DFT results

r²SCAN+U gives orthorhombic CoF4Na [Fdd2] a total magnetic moment of 0.00 μB per formula unit. r²SCAN+rVV10 gives rhombohedral CrSe3Si [R-3] (remark: other calculations of this phase find no net moment) a total magnetic moment of 3.0 μB per formula unit. PBE predicts that CuZn6O7 [Imm2] (remark: another spin order may be lower) has a total magnetic moment of 0.97 μB per formula unit. PBEsol gives L12 Pd3Fe [Pm-3m] a total magnetic moment of 4.33 μB per formula unit. PBE+U predicts that orthorhombic Al4CoEu [Pmma] has a total magnetic moment of 0.00 μB per formula unit. r²SCAN+D3 predicts that orthorhombic CeSi [Pnma] has a total magnetic moment of 1.4 μB per formula unit. r2SCAN predicts that Ca2CoRhN2 [Pmmm] has a total magnetic moment of 0.00 μB per formula unit. r2SCAN gives monoclinic BeCu8Lu7Pt16 [Cm] a total magnetic moment of 0.00 μB per formula unit. r²SCAN+rVV10 gives rhombohedral Bi2GeTe4 [R-3m] a total magnetic moment of 0.00 μB per formula unit. r2SCAN predicts that tetragonal B2FeNi [I-4m2] (remark: another spin order may be lower) has a total magnetic moment of 1.61 μB per formula unit. optB86b-vdW gives triclinic F35MoNa6Nb5O [P1] a total magnetic moment of 0.00 μB per formula unit. r²SCAN+rVV10 gives tetragonal Au4CsSb2 [I4/mmm] a total magnetic moment of 0.00 μB per formula unit. PBEsol predicts that orthorhombic NbO4Ti [Cmmm] has a total magnetic moment of 0.30 μB per formula unit. PBE predicts that PdFe [R-3m] has a total magnetic moment of 3.24 μB per formula unit. r²SCAN+U+rVV10 predicts that triclinic Cl6FeMn [P1] (remark: the magnetic order is undecided) has a total magnetic moment of 0.00 μB per formula unit. rev-vdW-DF2 predicts that trigonal S4Ti3 [P-3m1] has a total magnetic moment of 0.00 μB per formula unit. r2SCAN predicts that filled skutterudite As12CeFe4 has a total magnetic moment of 0.00 μB per formula unit. r2SCAN predicts that TaCoSi [Pnma] has a total magnetic moment of 0.00 μB per formula unit. PBE predicts that PbCr2GeO6 [P4mm] (remark: another spin order may be lower) has a total magnetic moment of 4.0 μB per formula unit. MS1 gives orthorhombic Ag2BaMnO4 [I222] (remark: another spin order may be lower) a total magnetic moment of 3.00 μB per formula unit. PBEsol gives orthorhombic FeNi5 [Pmmm] (remark: another spin order may be lower) a total magnetic moment of 5.70 μB per formula unit. optPBE-vdW gives Heusler AlCo2Ta a total magnetic moment of 1.98 μB per formula unit. r2SCAN gives orthorhombic Bi2U [Pnma] (remark: another spin order may be lower) a total magnetic moment of 2.5 μB per formula unit. r2SCAN predicts that tetragonal CrNi12Si3 [P4/mmm] has a total magnetic moment of 1.82 μB per formula unit. r2SCAN predicts that Pt5PbP [P4/mmm] has a total magnetic moment of 0.00 μB per formula unit. r2SCAN gives trigonal Cs2F6Mo [P-3m1] a total magnetic moment of 2.00 μB per formula unit. HSE06 predicts that rhombohedral B3LuO9Sr3 [R-3] has a total magnetic moment of 0.00 μB per formula unit. HSE06 gives monoclinic Fe4Pd2Pt3 [C2/m] a total magnetic moment of 14.88 μB per formula unit. r²SCAN+rVV10 predicts that orthorhombic As5La3Mo [Pbam] has a total magnetic moment of 0.00 μB per formula unit. r2SCAN predicts that cubic LiMgNiSb [F-43m] has a total magnetic moment of 0.00 μB per formula unit. r2SCAN predicts that trigonal AgCoRu2 [P3m1] (remark: another spin order may be lower) has a total magnetic moment of 1.70 μB per formula unit. r²SCAN+rVV10 predicts that orthorhombic In2O4Sn [P212121] has a total magnetic moment of 0.00 μB per formula unit.